Calculated properties

Compound; Space group; System; Theory; Result
Y2O2Se; P-3m1; T = 600 K; r²SCAN; "κL,a 7.3 W/(m·K); lattice thermal conductivity along [010] 7.3 W/(m·K); lattice thermal conductivity κl in the c direction 6.4 W/(m·K)"
Ba2CuO2Br; R-3m; at 300 K; r2SCAN+rVV10; "κL,a 4.9 W/(m·K); lattice thermal conductivity along [010] 4.9 W/(m·K); lattice thermal conductivity κl in the c direction 4.1 W/(m·K)"
BiCa2; I4/mmm; T = 600 K; r2SCAN+rVV10; "κL,a 1.6 W/(m·K); lattice thermal conductivity along [010] 1.6 W/(m·K); lattice thermal conductivity κl in the c direction 1.3 W/(m·K)"
Sr3AlAs3; Cmce; at 600 K; r2SCAN+rVV10; "lattice thermal conductivity (kL) 0.99 W/(m·K); lattice thermal conductivity without isotope scattering 0.99 W/(m·K); lattice thermal conductivity of a polycrystal with 100 nm grains 0.82 W/(m·K); phonon thermal diffusivity 0.69 mm²/s; heat capacity at constant volume (Cv) 1.44 MJ/(m³ K); anharmonic phonon line width in % of frequency (heat-capacity-weighted average) 3.2"
TaMgLaSrO6; Pc; T = 300 K; r²SCAN; "lattice thermal conductivity (kL) 3.5 W/(m·K); lattice thermal conductivity without isotope scattering 3.5 W/(m·K); lattice thermal conductivity of a polycrystal with 100 nm grains 2.3 W/(m·K); phonon thermal diffusivity 1.3 mm²/s; heat capacity at constant volume (Cv) 2.60 MJ/(m³ K); anharmonic phonon line width in % of frequency (heat-capacity-weighted average) 2.8"
β-Li3PO4; Pmn21; at 300 K; r²SCAN; "lattice thermal conductivity (kL) 17 W/(m·K); lattice thermal conductivity without isotope scattering 17 W/(m·K); lattice thermal conductivity of a polycrystal with 100 nm grains 10 W/(m·K); phonon thermal diffusivity 6.0 mm²/s; heat capacity at constant volume (Cv) 2.79 MJ/(m³ K); anharmonic phonon line width in % of frequency (heat-capacity-weighted average) 1.1"
ZnBr2; I41/acd; at 300 K; r2SCAN+rVV10; "κL,a 0.46 W/(m·K); lattice thermal conductivity along [010] 0.46 W/(m·K); lattice thermal conductivity κl in the c direction 0.61 W/(m·K)"
rhombohedral YOCl; -; T = 600 K; r2SCAN+rVV10; "lattice thermal conductivity (kL) 6.3 W/(m·K); lattice thermal conductivity without isotope scattering 6.3 W/(m·K); lattice thermal conductivity of a polycrystal with 100 nm grains 4.7 W/(m·K); phonon thermal diffusivity 3.0 mm²/s; heat capacity at constant volume (Cv) 2.07 MJ/(m³ K); anharmonic phonon line width in % of frequency (heat-capacity-weighted average) 2.8"